DFT-r2SCAN run on ScHfVSiO8 (space group No. 119) finished: magnetic moment per atom = 0.00 μB per atom
HSE06+D3 run on HgAs2 (space group No. 164) finished: magnetic moment per atom = 0.00 μB per atom